Simulation summary

## trigonal CdSnSe (P3m1, No. 156)
MS-PBEl results
density of states within about 0.2 eV of the Fermi energy: 0.329 states/eV per atom
mean Fermi velocity ⟨v_F⟩: 7.711 10⁵ m/s

## tetragonal LaOF
r²SCAN + SOC results
SOC-induced valence-band spin splitting: 0.00 meV
VB spin-splitting coefficient α: 0.00 eV Å
spin splitting Δ_CB: 0.00 meV
conduction-band spin-splitting constant α: 0.00 eV Å